With r2SCAN, we obtain for FeMn<sub>3</sub>AsP<sub>3</sub> [Pm] an electronic DOS at the Fermi energy of 0.44 per eV per atom.
Calculations on LaCrSeO6 [P-31c] with r2SCAN+U yield a G of 62.5 GPa, an elastic modulus of 165 GPa, a ν of 0.32, a mass density of 5.39 g cm⁻³, a hydrostatic bulk modulus of 153 GPa and a universal anisotropy index A^U of 1.1.
With r2SCAN+rVV10 with HSE06 band edges, we obtain for As-site Ge in orthorhombic SiAs<sub>2</sub> [Pbam] (Wyck. 4h, x/a = 0.1, y/b = 0.61, z/c = 0.5) a no. of unpaired e⁻ (charge 0) of 1 and a no. of unpaired e⁻ (charge -1) of 0.00.
Calculations on Ru<sub>3</sub>Sc<sub>3</sub>Ce [R3m] with r2SCAN yield a colour parameter L* of 79, a CIELAB a* of 1, a b* of 1 and a chroma in the CIE L*a*b* colour space of 1.
Calculations on Pt<sub>4</sub>BaAs<sub>6</sub> [C2/c] (absolute temperature 600 K) with r2SCAN yield a lattice thermal conductivity along the a axis of 4.4 W/(m K), a b-direction phonon thermal conductivity k<sub>ph</sub> of 4.7 W/(m K) and a lattice thermal conductivity along the c axis of 4.0 W/(m K).
Calculations on Ca<sub>4</sub>LuO<sub>10</sub>B<sub>3</sub> [Cm] with r2SCAN (remark: signs depend on the cell's orientation) yield a second harmonic generation (SHG) coefficient d<sub>12</sub> of 1.77 pm/V, a second harmonic generation (SHG) coefficient d<sub>32</sub> of 1.09 pm/V, a second harmonic generation (SHG) coefficient d<sub>11</sub> of -0.78 pm/V, a second harmonic generation (SHG) coefficient d<sub>13</sub> of -0.76 pm/V, a second harmonic generation (SHG) coefficient d<sub>31</sub> of -0.64 pm/V and a second harmonic generation (SHG) coefficient d<sub>33</sub> of -0.56 pm/V.
Calculations on NbKS<sub>2</sub> [P6<sub>3</sub>/mmc] with HSE06+SOC yield an intrinsic Seebeck coefficient at 900 K with DOS scattering of 610 μV/K.
With HISS, we obtain for SnCd<sub>4</sub>S<sub>5</sub> [I4/mmm] a DOS within ~0.2 eV of E<sub>F</sub> of 0.054 states/eV per atom.
Calculations on SnNiY [Pnma] with r2SCAN yield a Sn 5p electron count per atom (filled states) of 3.2 and a centre of gravity of the occupied Sn 5p states with respect to the Fermi energy of -2.68 eV.
Calculations on the (1 1 1) surface plane of IrCr<sub>3</sub>N [Pm-3m] (terminated by half a plane of N over Cr<sub>3</sub>Ir) with r2SCAN yield a specific surface energy of 2.41 J m⁻².
Calculations on Eu2FeH6 [Fm-3m] with HSE06 yield a calculated band gap of 2.17 eV.
With HSE06, we obtain for MoSn<sub>2</sub>O<sub>6</sub> [P2<sub>1</sub>/c] a net magnetization of 0.00 μ_B/atom.
Calculations on Bi<sub>2</sub>Al<sub>9</sub>CaSb<sub>7</sub>Te [R3m] (temperature: 300) with Boltzmann equation in r2SCAN yield an average lattice thermal conductivity at 300 K from the Boltzmann transport equation with r2SCAN of 12.75 W/(m K), a minimum over directions of the r2SCAN lattice thermal conductivity (LTC) at 300 K of 4.20 W/(m K), a κ<sub>L</sub>,max/κ<sub>L</sub>,min (r2SCAN, 300 K) of 4.1, a mode-averaged phonon linewidth normalized by frequency at 300 K with the r2SCAN meta-GGA of 0.3 % and an off-diagonal fraction κ<sub>OD</sub>/κ<sub>L</sub> at 300 K (BTE, r2SCAN) of 1.08 %.
Calculations on V2(SO4)3 [C2/c] with r2SCAN+U yield a single-crystal elastic constant C46 of 4.3 GPa.
Calculations on DyNbO4 [C2/c] with r2SCAN yield a V/N of 12.3 Å³ per atom.
Calculations on NiCu<sub>2</sub>O<sub>2</sub> [C2/c] (absolute temperature 300 K) with r2SCAN+U yield a median mean free path (MFP) of heat-conducting phonons of 15 nm, a median heat-carrier speed of 2.0 km s⁻¹ and a median phonon lifetime (heat-carrying modes) of 6.8 ps.
Calculations on BiInCa [Pnma] with r2SCAN+rVV10 yield an ε<sub>2</sub> at 0.5 eV excluding the intraband (Drude) term of 21, an ε<sub>2</sub> at 0.75 eV excluding the intraband (Drude) term of 22, an ε<sub>2</sub> at 1 eV excluding the intraband (Drude) term of 20, an ε<sub>2</sub> at 1.25 eV excluding the intraband (Drude) term of 20, an ε<sub>2</sub> at 1.5 eV excluding the intraband (Drude) term of 22 and an ε<sub>2</sub> at 2 eV excluding the intraband (Drude) term of 23.
Calculations on Mo-site Y in 2H-MoS<sub>2</sub> [P6<sub>3</sub>/mmc] (1 out of 8) with rVV10 (remark: doubtful: the moment doesn't fit the electron count, so bands are partly filled on this k-mesh) yield a total spin moment m<sub>s</sub> of the cell of 2.062 Bohr magnetons and a highest spin moment of any atom of 0.338 Bohr magnetons.
With r2SCAN, we obtain for Cu4Au3 [I4/mmm] an orbital-resolved DOS at E<sub>F</sub> for Cu 3d (eV⁻¹ per Cu atom) of 0.10 and an orbital-resolved DOS at E<sub>F</sub> for Au 5d (eV⁻¹ per Au atom) of 0.076.
Calculations on VSnCaF<sub>6</sub> [P-31c] with r2SCAN+U (remark: has imaginary modes; without LO-TO splitting) yield an ω<sub>max</sub>(Γ) of 466 cm^-1.
With PBEsol, we obtain for Nb5W [C2/m] (remark: without LO-TO splitting) an ω<sub>max</sub>(Γ) of 220 cm^-1.
With r2SCAN, we obtain for CeCm5N6 [C2/m] a total magnetic moment of 0.00 μB per formula unit.
With r2SCAN, we obtain for WNbTa [Fmm2] a mean Bader charge on tantalum atoms of 0.18 e, a mean Bader charge on niobium atoms of 0.31 e and a mean Bader charge on tungsten atoms of -0.49 e.
Calculations on O-site F in KZrHP<sub>2</sub>O<sub>8</sub> [P2/c] (Wyckoff position 4g (0.25, 0.29, 0.21)) with r2SCAN with HSE06 band edges yield a transition level (+/-) above E<sub>v</sub> of 4.65 eV and a transition level (+/-) below E<sub>c</sub> of 1.52 eV.
Calculations on the (1 1 2) surface plane of Ga<sub>2</sub>RhNiLa [P4/nmm] with r2SCAN yield a ΔE<sub>ads</sub> of undissociated CH<sub>4</sub> at the r²SCAN level of -0.23 eV.
With r2SCAN+U shifted to the HSE06 gap, we obtain for Ag5Ni2F12 [C2/m] a calculated absorption threshold measured from the band-gap energy of 0.06 eV, an absorption threshold for vertical transitions at α = 10 μm⁻¹ of 1.62 eV and an ideal PCE at 0.5 μm absorber thickness (direct transitions only) of 30.3 %.
Calculations on Mg16TaAl12 [R3m] with r2SCAN yield an orbital-resolved DOS at E<sub>F</sub> for Ta 5d (eV⁻¹ per Ta atom) of 1.56 and an orbital-resolved DOS at E<sub>F</sub> for Al 3p (eV⁻¹ per Al atom) of 0.32.
With SOGGA, we obtain for IrLa<sub>2</sub>O<sub>5</sub> [I4/m] (P = 2.5 GPa) a DOS within ~0.4 eV of E<sub>F</sub> of 0.583 states/eV per atom.
With r2SCAN, we obtain for ordered Cd<sub>0.2</sub>Zn<sub>0.8</sub>Se<sub>0.8</sub>S<sub>0.2</sub> [Imm2] a ∂E<sub>g</sub>/∂p of 58.3 meV/GPa, a calculated V(dE_g/dV) of -3.75 eV, a calculated direct-gap volume deformation potential a<sub>V</sub> of -3.75 eV and a hydrostatic bulk modulus of 64.3 GPa.
With r2SCAN+U and HSE06, we obtain for Ni<sub>5</sub>Mg<sub>3</sub>O<sub>8</sub> [R-3m] a static ε<sub>r</sub> of 10.8.
With r2SCAN, we obtain for Cu2RhF6 [Pnnm] (at 300 K) a lattice thermal conductivity along the a axis of 1.5 W/(m K), a b-direction phonon thermal conductivity k<sub>ph</sub> of 2.4 W/(m K) and a lattice thermal conductivity along the c axis of 3.0 W/(m K).
Calculations on AuPd<sub>2</sub>La<sub>2</sub> [Cmmm] with r2SCAN yield a mean Bader charge on lanthanum atoms of 1.52 e, a mean Bader charge on palladium atoms of -0.93 e and a mean Bader charge on gold atoms of -1.19 e.